Computed values

HSE06 with spin-orbit coupling run on monoclinic Sb₄Te₃Se₃ (Cm) finished: share of the conduction edge's spins on one axis in HSE06 = 51 %, spin splitting at the conduction edge in HSE06 = 188 meV, band gap with spin-orbit coupling in HSE06 = 0.08 eV, share of the valence edge's spins on one axis in HSE06 = 55 %, spin splitting at the valence edge in HSE06 = 115 meV, Rashba coefficient of the conduction edge in HSE06 = 3.14 eV Å [measured: Sb2Se1.5Te1.5 (alloy): optical gap = 0.09 eV (optical properties)]
HSE06 with spin-orbit coupling run on orthorhombic lead aluminate (Ama2) finished: share of the conduction edge's spins on one axis in HSE06 = 61 %, spin splitting at the conduction edge in HSE06 = 10 meV, band gap with spin-orbit coupling in HSE06 = 5.01 eV, spin splitting at the valence edge in HSE06 = 1 meV, Rashba coefficient of the conduction edge in HSE06 = 0.21 eV Å, Rashba coefficient of the valence edge in HSE06 = 0.04 eV Å